When Ca2YSc (No. 99) is calculated with r2SCAN meta-GGA, the states at the Fermi level per eV per atom of its element (Ca 3d) is 0.56, the states at the Fermi level per eV per atom of its element (Y 4d) is 0.83 and the states at the Fermi level per eV per atom of its element (Sc 3d) is 0.89. We ran r2SCAN meta-GGA on IrPd2Zn3 (No. 123) and found that its states at the Fermi level per eV per atom of its element (Ir 5d) is 0.26, its states at the Fermi level per eV per atom of its element (Pd 4d) is 0.15 and its states at the Fermi level per eV per atom of its element (Zn 3d) is 0.009. We ran r2SCAN meta-GGA on YGa2Ge2 (No. 164) and found that its states at the Fermi level per eV per atom of its element (Y 4d) is 0.38, its states at the Fermi level per eV per atom of its element (Ga 4s) is 0.12, its states at the Fermi level per eV per atom of its element (Ga 4p) is 0.13, its states at the Fermi level per eV per atom of its element (Ge 4s) is 0.027 and its states at the Fermi level per eV per atom of its element (Ge 4p) is 0.12. When Pr2Co15Ga2 (No. 166) is calculated with r2SCAN meta-GGA, the states at the Fermi level per eV per atom of its element (Pr 5d) is 0.37, the states at the Fermi level per eV per atom of its element (Co 3d) is 0.66, the states at the Fermi level per eV per atom of its element (Ga 4s) is 0.039 and the states at the Fermi level per eV per atom of its element (Ga 4p) is 0.27. We ran r2SCAN meta-GGA on Sr2Ca3Si7 (No. 189) and found that its states at the Fermi level per eV per atom of its element (Sr 4d) is 0.25, its states at the Fermi level per eV per atom of its element (Ca 3d) is 0.26 and its states at the Fermi level per eV per atom of its element (Si 3p) is 0.15. When Sc5Ag (No. 8) is calculated with r2SCAN meta-GGA, the states at the Fermi level per eV per atom of its element (Sc 3d) is 0.71 and the states at the Fermi level per eV per atom of its element (Ag 4d) is 0.040. We ran r2SCAN meta-GGA on PtAu2Sn2Ge2 (C2/m) and found that its states at the Fermi level per eV per atom of its element (Pt 5d) is 0.17, its states at the Fermi level per eV per atom of its element (Au 5d) is 0.10, its states at the Fermi level per eV per atom of its element (Sn 5s) is 0.094, its states at the Fermi level per eV per atom of its element (Sn 5p) is 0.34, its states at the Fermi level per eV per atom of its element (Ge 4s) is 0.056 and its states at the Fermi level per eV per atom of its element (Ge 4p) is 0.33. When YCu8Al4 (No. 139) is calculated with r2SCAN meta-GGA, the states at the Fermi level per eV per atom of its element (Y 4d) is 0.99, the states at the Fermi level per eV per atom of its element (Cu 3d) is 0.11 and the states at the Fermi level per eV per atom of its element (Al 3p) is 0.36. We ran r2SCAN meta-GGA on La2Pt4In5 (No. 69) and found that its states at the Fermi level per eV per atom of its element (La 5d) is 0.47, its states at the Fermi level per eV per atom of its element (La 4f) is 0.076, its states at the Fermi level per eV per atom of its element (Pt 5d) is 0.19, its states at the Fermi level per eV per atom of its element (In 5s) is 0.034 and its states at the Fermi level per eV per atom of its element (In 5p) is 0.28. We ran r2SCAN meta-GGA on MoMn5 (No. 216) and found that its states at the Fermi level per eV per atom of its element (Mo 4d) is 0.72 and its states at the Fermi level per eV per atom of its element (Mn 3d) is 0.65. When AlZr4S8 (No. 216) is calculated with r2SCAN meta-GGA, the states at the Fermi level per eV per atom of its element (Al 3p) is 0.062, the states at the Fermi level per eV per atom of its element (Zr 4d) is 0.82 and the states at the Fermi level per eV per atom of its element (S 3p) is 0.086. We ran r2SCAN meta-GGA on Sr2NiPt3Ga4 (No. 115) and found that its states at the Fermi level per eV per atom of its element (Sr 4d) is 0.38, its states at the Fermi level per eV per atom of its element (Ni 3d) is 0.83, its states at the Fermi level per eV per atom of its element (Pt 5d) is 0.31, its states at the Fermi level per eV per atom of its element (Ga 4s) is 0.071 and its states at the Fermi level per eV per atom of its element (Ga 4p) is 0.46. When Sc2Pd2Al (No. 15) is calculated with r2SCAN meta-GGA, the states at the Fermi level per eV per atom of its element (Sc 3d) is 0.82, the states at the Fermi level per eV per atom of its element (Pd 4d) is 0.15 and the states at the Fermi level per eV per atom of its element (Al 3p) is 0.63. When Y2Ni4Sn3 (Cmce) is calculated with r2SCAN meta-GGA, the states at the Fermi level per eV per atom of its element (Y 4d) is 0.55, the states at the Fermi level per eV per atom of its element (Ni 3d) is 0.46, the states at the Fermi level per eV per atom of its element (Sn 5s) is 0.041 and the states at the Fermi level per eV per atom of its element (Sn 5p) is 0.27. When LaMg4Cu2 (No. 65) is calculated with r2SCAN meta-GGA, the states at the Fermi level per eV per atom of its element (La 5d) is 1.38, the states at the Fermi level per eV per atom of its element (La 4f) is 0.11 and the states at the Fermi level per eV per atom of its element (Cu 3d) is 0.092. We ran r2SCAN meta-GGA on Ca2Au3Sb (No. 25) and found that its states at the Fermi level per eV per atom of its element (Ca 3d) is 0.32, its states at the Fermi level per eV per atom of its element (Au 5d) is 0.046, its states at the Fermi level per eV per atom of its element (Sb 5s) is 0.034 and its states at the Fermi level per eV per atom of its element (Sb 5p) is 0.40. We ran r2SCAN meta-GGA on SrZrPt2 (No. 123) and found that its states at the Fermi level per eV per atom of its element (Sr 4d) is 0.39, its states at the Fermi level per eV per atom of its element (Zr 4d) is 0.83 and its states at the Fermi level per eV per atom of its element (Pt 5d) is 0.18. When BaIn2Sb2 (No. 194) is calculated with r2SCAN+rVV10, the states at the Fermi level per eV per atom of its element (Ba 5d) is 0.001, the states at the Fermi level per eV per atom of its element (In 5s) is 0.001, the states at the Fermi level per eV per atom of its element (In 5p) is 0.00, the states at the Fermi level per eV per atom of its element (Sb 5s) is 0.00 and the states at the Fermi level per eV per atom of its element (Sb 5p) is 0.002. When Sc8FeSn2 (No. 71) is calculated with r2SCAN meta-GGA, the states at the Fermi level per eV per atom of its element (Sc 3d) is 0.84, the states at the Fermi level per eV per atom of its element (Fe 3d) is 0.39, the states at the Fermi level per eV per atom of its element (Sn 5s) is 0.007 and the states at the Fermi level per eV per atom of its element (Sn 5p) is 0.11. We ran r2SCAN meta-GGA on ScRuAl (No. 107) and found that its states at the Fermi level per eV per atom of its element (Sc 3d) is 0.068, its states at the Fermi level per eV per atom of its element (Ru 4d) is 0.034 and its states at the Fermi level per eV per atom of its element (Al 3p) is 0.031. We ran r2SCAN meta-GGA on ScPdCuSn (No. 216) and found that its states at the Fermi level per eV per atom of its element (Sc 3d) is 0.68, its states at the Fermi level per eV per atom of its element (Pd 4d) is 0.15, its states at the Fermi level per eV per atom of its element (Cu 3d) is 0.086, its states at the Fermi level per eV per atom of its element (Sn 5s) is 0.021 and its states at the Fermi level per eV per atom of its element (Sn 5p) is 0.23. When SrMgGe2 (No. 62) is calculated with r2SCAN meta-GGA, the states at the Fermi level per eV per atom of its element (Sr 4d) is 0.31, the states at the Fermi level per eV per atom of its element (Ge 4s) is 0.064 and the states at the Fermi level per eV per atom of its element (Ge 4p) is 0.22. We ran r2SCAN meta-GGA on Y4CSe (No. 15) and found that its states at the Fermi level per eV per atom of its element (Y 4d) is 0.72, its states at the Fermi level per eV per atom of its element (C 2p) is 0.081 and its states at the Fermi level per eV per atom of its element (Se 4p) is 0.039. When Y2RhCu3 (No. 69) is calculated with r2SCAN meta-GGA, the states at the Fermi level per eV per atom of its element (Y 4d) is 0.83, the states at the Fermi level per eV per atom of its element (Rh 4d) is 0.38 and the states at the Fermi level per eV per atom of its element (Cu 3d) is 0.093. We ran r2SCAN meta-GGA on EuCd (Pm-3m) and found that its states at the Fermi level per eV per atom of its element (Eu 5d) is 0.63, its states at the Fermi level per eV per atom of its element (Eu 4f) is 0.46 and its states at the Fermi level per eV per atom of its element (Cd 4d) is 0.007. We ran r2SCAN meta-GGA on MnCo4In (F-43m) and found that its states at the Fermi level per eV per atom of its element (Mn 3d) is 0.29, its states at the Fermi level per eV per atom of its element (Co 3d) is 1.05, its states at the Fermi level per eV per atom of its element (In 5s) is 0.056 and its states at the Fermi level per eV per atom of its element (In 5p) is 0.26. When SrMoMnP2 (No. 119) is calculated with r2SCAN meta-GGA, the states at the Fermi level per eV per atom of its element (Sr 4d) is 0.30, the states at the Fermi level per eV per atom of its element (Mo 4d) is 1.08, the states at the Fermi level per eV per atom of its element (Mn 3d) is 0.52 and the states at the Fermi level per eV per atom of its element (P 3p) is 0.16. When ErH3 (No. 165) is calculated with r2SCAN meta-GGA, the states at the Fermi level per eV per atom of its element (Er 5d) is 0.014 and the states at the Fermi level per eV per atom of its element (H 1s) is 0.003. We ran r2SCAN meta-GGA on TaV2W2Si10 (No. 139) and found that its states at the Fermi level per eV per atom of its element (Ta 5d) is 0.44, its states at the Fermi level per eV per atom of its element (V 3d) is 0.82, its states at the Fermi level per eV per atom of its element (W 5d) is 0.40 and its states at the Fermi level per eV per atom of its element (Si 3p) is 0.062. We ran r2SCAN+U+rVV10 on Ag3MnBr8 (No. 12) and found that its states at the Fermi level per eV per atom of its element (Ag 4d) is 0.47, its states at the Fermi level per eV per atom of its element (Mn 3d) is 0.071 and its states at the Fermi level per eV per atom of its element (Br 4p) is 0.49. When TiRhAu (No. 63) is calculated with r2SCAN meta-GGA, the states at the Fermi level per eV per atom of its element (Ti 3d) is 0.99, the states at the Fermi level per eV per atom of its element (Rh 4d) is 0.32 and the states at the Fermi level per eV per atom of its element (Au 5d) is 0.11. We ran r2SCAN meta-GGA on MoPd5Au2 (I4/mmm) and found that its states at the Fermi level per eV per atom of its element (Mo 4d) is 1.90, its states at the Fermi level per eV per atom of its element (Pd 4d) is 0.36 and its states at the Fermi level per eV per atom of its element (Au 5d) is 0.15.